DFT results

InSi₂SrTi (P2₁/m, no. 11) was studied in DFT-r2SCAN, where its maximum local magnetic moment equals 0.36 Bohr magnetons, its volume magnetization μ0M equals 0.00 T, its Fermi-level spin polarization magnitude equals 0.00 % and its FM stabilisation energy against the most favourable competing order equals -6 meV per magnetic atom.
Cs₂KO₆Os (P4̄2₁m, no. 113) was studied in DFT-r2SCAN (remark: the magnetic order is undecided), where its maximum local magnetic moment equals 0.79 Bohr magnetons and its volume magnetization μ0M equals 0.06 T.
Within r2SCAN+U, Ba₂Mn₂O₅ (Cmcm, no. 63) is found to have a maximum local magnetic moment of 3.07 Bohr magnetons, a volume magnetization μ0M of 0.00 T and a FM stabilisation energy against the most favourable competing order of -198 meV per magnetic atom.
Al₄CeCu₄Ga₄ (I4/mmm, no. 139) was studied in DFT-r2SCAN (remark: the magnetic order is undecided), where its maximum local magnetic moment equals 0.87 Bohr magnetons, its volume magnetization μ0M equals 0.00 T and its Fermi-level spin polarization magnitude equals 0.00 %.